DFT results

r²SCAN gives trigonal Ti7Ga2 (space group P-3m1) a Curie temperature TC of 171 K, a mean-field estimate of the ordering temperature of 246 K, a Weiss constant θ of -132 K and an energy span of the magnon dispersion of 216 meV.